First-principles data

TeO₃ (#62) | SOGGA11 | cell volume V (16 atoms): 201.8 Å³ | volume per atom: 12.61 Å³
CsLiSnBr₄Cl₂ (#5) | AM05 | cell volume V (Z = 2): 661.5 Å³
ZrVMoGa4 (I-4m2) | GGA-PBEsol | cell volume V (Z = 2): 215.6 Å³
PtPd₂Hg (#12) | GGA-PBE | cell volume V (Z = 2): 133.3 Å³
Ca₂ZnGe (#225) | HSE | cell volume V: 392.3 Å³ | number of formula units Z: 4
MgH₂TeO₅ (#15) | SevenNet-l3i5 (machine-learned potential) | cell volume V (Z = 4): 446.8 Å³
YMgScSe₄ (#74) | r²SCAN | cell volume V: 742.0 Å³ | number of atoms in the cell: 28
Sr3NiSb2O9 (P-3m1) | r²SCAN | cell volume V: 190.6 Å³ | number of formula units Z: 1
CsPd₂Hg (#166) | r²SCAN | cell volume V (hexagonal axes, 12 atoms): 359.2 Å³
ScTi₂InC (#123) | SOGGA | cell volume V: 78.91 Å³ | number of atoms in the cell: 5
CdTaS₂ (#194) | r2SCAN+rVV10 | cell volume V: 161.6 Å³ | number of atoms in the cell: 8
LaMg₂AsS₅ (#2) | r2SCAN+rVV10 | cell volume V (36 atoms): 747.0 Å³
PrVB₂ (#62) | GGA-PBE | cell volume V (Z = 4): 247.8 Å³
Al2AsP (P-6m2) | PBE+D3(BJ) | cell volume V (4 atoms): 97.11 Å³
CsNbSBr₄ (#5) | r2SCAN+rVV10 | cell volume V (Z = 2): 451.4 Å³
Mn₂WSi (#225) | r²SCAN | cell volume V: 190.1 Å³ | number of atoms in the cell: 16 | volume per atom: 11.88 Å³
Ta₂Nb₃C₄ (#12) | r²SCAN | cell volume V: 220.5 Å³ | number of atoms in the cell: 18 | volume per atom: 12.25 Å³
BaPdTe₂ (#119) | SCAN+rVV10 | cell volume V: 240.5 Å³ | number of formula units Z: 2
Hf₃RhNi₂Al₃ (#189) | HSE | cell volume V: 144.2 Å³ | number of atoms in the cell: 9
AgLiS (#63) | MACE-MPA-0+D3(BJ) (machine-learned potential) | cell volume V (Z = 4): 210.2 Å³ | volume per atom: 17.52 Å³
ZrTe₂ (#186) | rVV10 | cell volume V (Z = 2): 191.5 Å³
Li₂MgNb₂O₇ (#139) | GGA-PBE | cell volume V: 282.2 Å³ | number of formula units Z: 2
tetragonal perovskite SrZrO₃ | MACE-MPA-0 (machine-learned potential) | cell volume V: 288.4 Å³ | number of atoms in the cell: 20
TaCo₂Cu (#123) | EAM (force field) (remark: doubtful: it relaxed to a cell whose proportions differ from the given one's by over 8%) | cell volume V: 49.54 Å³ | number of formula units Z: 1